{"compound": "cubic GeV₄S₈", "system": "(110) face, top layer S, then half a layer of S and V", "method": "r2SCAN", "surface energy [J/m²]": 0.6}
{"compound": "Sr2MgCu3Sb4", "space_group": "P-4m2", "method": "r2SCAN", "mean Bader charge (Sr) [e]": 1.43, "mean Bader charge (Mg) [e]": 1.57, "mean Bader charge (Cu) [e]": -0.14, "mean Bader charge (Sb) [e]": -1.00}